Computed values

Crystal & Space group & System & Functional & Remark & Result \\
\hline
rhombohedral double perovskite Sr$_2$CrOsO$_6$ & - & - & r2SCAN+U & - & phonon cutoff frequency 818 cm^-1; mean phonon frequency 330 cm^-1; Θ$_D$ from the first moment of the phonon DOS 634 K; maximum phonon gap 142 cm^-1; zero-point vibrational energy (ZPVE) 61.4 meV per atom; specific heat c$_v$ at 298 K 0.384 J/(g K) \\
Zr$_3$Ta & No. 63 & - & r2SCAN & - & small-sphere absorption in water over the 400–700 nm range 14 μm²/μm³; small-sphere absorption in water over the 700–1350 nm range 4.3 μm²/μm³ \\
Ti$_3$Fe$_2$Ga & No. 123 & - & r2SCAN & - & antiferromagnetic ordering temperature 751 K; mean-field transition temperature T$_{MF}$ 1050 K; paramagnetic Curie–Weiss temperature 1030 K \\
CaYNi$_4$Si$_4$ & No. 123 & - & r2SCAN & - & small-sphere absorption in water over the 400–700 nm range 25 μm²/μm³; small-sphere absorption in water over the 700–1350 nm range 6.7 μm²/μm³ \\
ScWB$_3$ & No. 63 & - & r2SCAN & - & lightness (L*) 78; CIELAB a* (+ red, − green) -3; b* value 5; CIELAB chroma C* 6 \\
Ti$_4$Nb$_3$ & No. 139 & - & r2SCAN & - & modulus of rigidity (G) 28.4 GPa; Young's modulus of elasticity 79.1 GPa; Poisson's ratio (μ) 0.40; density 6.31 g/cc; Ranganathan–Ostoja-Starzewski anisotropy index 0.68 \\
BaPb2BrF5 & P4/nmm & - & r2SCAN & - & minimum lead–fluorine bond distance d$_{min}$ 2.30 Å; minimum barium–fluorine bond distance d$_{min}$ 2.78 Å; minimum lead–bromine bond distance d$_{min}$ 3.45 Å \\
Y$_3$Zr$_3$CuTe$_2$ & No. 189 & - & r2SCAN & - & volume per atom 24.5 Å³/atom \\
AsO$_2$ & No. 62 & - & r2SCAN+rVV10 & - & largest eigenvalue of κ$_{lat}$ (r2SCAN, phonon BTE, T = 300 K) 4.14 W/(m K) \\
Sr3ScSn6 & R-3c & - & r2SCAN & - & worst-axis ρ$_{0λ}$ 43.9 ×10⁻¹⁶ Ω m² \\
YTiO$_3$F & No. 12 & electron transport & HSE06 + spin-orbit coupling & The electrons are so heavy that they may hop rather than move in bands, which the calculation assumes & peak thermoelectric power factor per relaxation time at 300 K 12 ×10¹⁰ W/(m K² s); peak thermoelectric power factor per relaxation time at 600 K 15 ×10¹⁰ W/(m K² s); peak thermoelectric power factor per relaxation time at 900 K 16 ×10¹⁰ W/(m K² s) \\
SrIn5Al & P4/mmm & - & r2SCAN & - & main component V$_{zz}$ of the EFG tensor at Sr 0.68 ×10²¹ V/m²; EFG asymmetry (Sr) 0.00; abs(C$_Q$) for Sr 5.01 MHz; max. NQR freq. (Sr) 0.836 MHz; main component V$_{zz}$ of the EFG tensor at Al -0.14 ×10²¹ V/m²; EFG asymmetry (Al) 0.00 \\
(C$_2$H$_{10}$N$_2$)Br$_2$ & No. 12 & - & r2SCAN+rVV10 & - & minimum hydrogen–nitrogen bond distance d$_{min}$ 1.02 Å; minimum carbon–hydrogen bond distance d$_{min}$ 1.09 Å; minimum hydrogen–bromine bond distance d$_{min}$ 2.31 Å \\
Ca$_3$BiO$_3$Cl$_3$ & No. 62 & - & r2SCAN & - & hole effective mass along [001] 6.7 m0; hole effective mass along b 7.2 m0; m$_h$* (∥ a) 8.4 m0 \\
Rb$_3$Tl$_3$SrBr$_8$ & No. 166 & - & r2SCAN+rVV10 & - & main component V$_{zz}$ of the EFG tensor at Sr 0.141 ×10²¹ V/m²; EFG asymmetry (Sr) 0.00; abs(C$_Q$) for Sr 1.04 MHz; max. NQR freq. (Sr) 0.174 MHz \\
BaCo$_2$Ga$_9$ & No. 191 & neutral Ga-on-Co antisite defect (Ga$_\text{Co}$), relative to the pure elements, supercell of 24 atoms & r2SCAN & - & formation energy 3.12 eV \\